First-principles data

At the the study of doping limits (r2SCAN+rVV10, against HSE06's band edges) level, sulvanite-type copper tantalum selenide shows a p-type Fermi level limit above E_v of -0.40 eV, a depth of the n-type pinning level below the bottom of the conduction band of 0.69 eV and a higher of the two doping limits, each measured into the gap from its band edge of 0.69 eV.
According to r2SCAN+rVV10, the (100) facet of Cu1 Hg2 In1 Se4 (No. 8) (terminated by 2 Hg, with Se beneath and, on the other side, terminated by 2 Se, with Cu beneath) has a mean specific surface energy of 0.55 J/m^2 and a mean tensile surface stress averaged over in-plane directions of 0.8 N/m.
According to r2SCAN+U+rVV10, Br6 Mn1 Rb4 (No. 167) has a conduction-band effective mass of 0.39 m_0.
At the r2SCAN+U level, Ag3NpF8 (I4/mmm) shows a bandgap calculated with spin–orbit coupling (SOC) of 0.00 eV.
At the MACE-MPA-0 (machine-learned potential) level, Nb1 Pd1 Si1 (No. 74) shows an E_f of -0.51 eV/atom.
According to PET-OMat-S (machine-learned potential), Mn1 Ti2 Zr1 (No. 123) has an isotropic shear modulus μ (Hill approximation) of 37.19 GPa, a Young's modulus E in the Hill approximation of 100.9 GPa, a C11 of 219.0 GPa, a C12 of 77.56 GPa, a C13 of 78.16 GPa and a C33 of 158.0 GPa.
At the DFT-r2SCAN level, W1 Y2 (No. 139) (at 8 GPa) shows a DOS within ~0.2 eV of E_F of 1.372 states/eV per atom and a mean Fermi speed of 3.436 10⁵ m/s.
According to DFT-r2SCAN, Al2 Ca5 Sb1 (No. 140) has a spontaneous magnetization of 0.089 T and a Fermi-level spin polarization of 11 %.
According to r2SCAN+U, FeTaMoO6 (P42nm) has a √⟨u_c²⟩ of O at 298 K of 0.074 Å and a u_rms of O perpendicular to c at 298 K of 0.079 Å.
At the DFT-r2SCAN level, B5 Pd1 Pt8 (No. 12) shows a zz component of the Pd electric-field-gradient tensor in its principal axis system of 5.21 ×10²¹ V/m², a (V_xx − V_yy)/V_zz at the Pd site of 0.73, a Pd NQCC (absolute value) of 83.2 MHz and a highest Pd NQR frequency of 23.0 MHz.
According to r2SCAN+rVV10, Cs2Pm2ZrS6 (C2/m) has a conduction-band effective mass of 0.72 m_0.
At the DFT-r2SCAN level, Ca1 Pd2 Sn3 (No. 12) shows a mean Bader basin volume V_Bader of Ca of 15.4 Å³, a mean Bader basin volume V_Bader of Pd of 23.8 Å³ and a mean Bader basin volume V_Bader of Sn of 24.5 Å³.
According to DFT-r2SCAN, C2 Ge1 P1 V4 (No. 187) has an absorption cross section per unit volume of a small sphere in water from 400 to 700 nm of 14 μm²/μm³ and an absorption cross section per unit volume of a small sphere in water from 700 to 1350 nm of 4.6 μm²/μm³.
According to HSE06 + spin-orbit coupling, the In0.375Al0.4375Ga0.1875Sb/AlSb interface grown on In0.375Al0.4375Ga0.1875Sb(001) has a conduction band lineup (second layer measured from the first layer) of 0.208 eV, a valence band lineup (first layer measured from the second layer) of 0.195 eV, a calculated band gap E_g of the first layer of 0.897 eV and a calculated band gap E_g of the second layer of 1.30 eV.
At the DFT-r2SCAN level, palladseite (Pd17Se15) (temperature: 600 K) shows a 50% quantile of the κ_L-weighted phonon frequency distribution of 26 cm^-1 and a 90% quantile of the κ_L-weighted phonon frequency distribution of 93 cm^-1.
According to r2SCAN+U, BaMo2O3(PO4)(P2O7) (Cc) has an effective mass of electrons at an angle of 18° to the crystallographic a axis of 5.2 m_0, an electron effective mass along the b axis of 21 m_0 and an electron effective mass m_e* at 18° from the (001) normal of 43 m_0.
According to DFT-r2SCAN, Mn2Co4GaAl (P4/mmm) has a free-carrier plasma frequency of 2.73 eV, a Fermi velocity v_F (rms) of 2.61 ×10⁵ m/s, a λ × ρ_0 of 19.3 ×10⁻¹⁶ Ω m², a lowest plasma frequency ω_p of 2.71 eV, a largest intraband plasma frequency of 2.77 eV and a ρλ product along the best axis of 19.1 ×10⁻¹⁶ Ω m².
At the DFT-r2SCAN level, Cu2 Mg2 P4 Sr3 (No. 164) shows a mean onsite force constant of the strontium atoms of 80 N/m, a mean onsite force constant of the magnesium atoms of 108 N/m, a mean onsite force constant of the copper atoms of 67 N/m and a mean onsite force constant of the phosphorus atoms of 114 N/m.
According to r2SCAN+rVV10, ε-bismuth oxide has a ρ of 8.93 g/cm^3 and a cohesive energy of 4.06 eV/atom. Experiment gives Bi2O3 (monoclinic, P21/c) a cohesive energy of 3.573 eV per atom (0 K). Experiment gives Bi2O3 (α (bismite), P21/c) a density of 9.37 g/cm³ (calculated from unit cell, X-ray density).
According to DFT-r2SCAN, Hf3 Pd12 V1 (No. 123) has an average net Bader charge per Hf atom of 1.84 e, an average net Bader charge per V atom of 1.25 e and an average net Bader charge per Pd atom of -0.56 e.
At the DFT-r2SCAN level, Al1 As2 Ni5 (No. 71) (remark: metallic, and in good metals electrons carry most of the heat) shows a Pugh ratio (K/G) of 2.47, a speed of longitudinal sound waves of 5.82 km/s, a transverse acoustic velocity of 2.99 km/s, an average speed of sound of 3.34 km/s, a θ_Debye of 428 K and a lower limit of lattice thermal conductivity of 1.2 W/(m·K).
At the r2SCAN+U shifted to the HSE06 gap level, Ca1 Fe1 O5 Ta1 (No. 15) shows a n(0) of 2.01, an ε_∞ of 4.02, a 589 nm refractive index of 2.06, a long-wavelength birefringence of 0.049, a double refraction for 589 nm light of 0.055 and a reciprocal dispersive power of 25.
According to DFT-r2SCAN, Ge2 O5 Sr1 (No. 64) has a ρ of 5.68 g/cm^3, an energy relative to competing phases of 19 meV per atom and a cohesive energy of 5.21 eV/atom.
At the DFT-r2SCAN level, Al1 Cs1 F6 Rb1 (No. 156) shows a calculated insulating-spin bandgap of 8.76 eV.
At the DFT-PBEsol level, Au3 Co3 In2 (No. 6) shows an E_f of 0.13 eV/atom.
According to DFT-r2SCAN, As3 Cu1 Ni4 Y2 (No. 115) has a per-atom electron population of the occupied Y(4d) states of 2.2, a centre of gravity of the occupied Y 4d states with respect to the Fermi energy of -3.00 eV, a per-atom electron population of the occupied Ni(3d) states of 8.9, a centre of gravity of the occupied Ni 3d states with respect to the Fermi energy of -2.09 eV, a per-atom electron population of the occupied Cu(3d) states of 9.7 and a centre of gravity of the occupied Cu 3d states with respect to the Fermi energy of -3.15 eV.
At the r2SCAN+rVV10 level, Rb3Ag2PdCl9 (P-3m1) shows an average net Bader charge per Rb atom of 0.88 e, an average net Bader charge per Ag atom of 0.77 e, an average net Bader charge per Pd atom of 0.89 e and an average net Bader charge per Cl atom of -0.57 e.
According to r2SCAN+U+rVV10, Cr1 Li2 O10 Si4 (No. 2) has a calculated direct gap E_g^dir of 3.19 eV.
According to rev-vdW-DF2, CeCo3B2 (P6/mmm) has an a-axis lattice constant of 5.013 Å and a unit cell dimension c of 3.007 Å. Measurements on it find a = 5.057 Å (298 K).
According to DFT-PBEsol, Ge2 Pb1 S1 Se2 (No. 156) has a ρ of 6.559 g/cm^3, a mean distance to the closest neighbouring atom of 2.755 Å, an a-axis lattice constant of 3.987 Å, a unit cell dimension c of 19.96 Å and a Pb-site bond length averaged over the 6 nearest neighbours of 3.005 Å.
According to r2SCAN+rVV10, Hf1 S3 Se5 Sn3 (No. 156) (remark: without LO-TO splitting) has a highest optical phonon frequency at Γ of 328 cm^-1.
According to DFT-r2SCAN, Ca1 Ga4 P4 S1 (No. 160) (remark: without LO-TO splitting) has a highest optical phonon frequency at Γ of 391 cm^-1.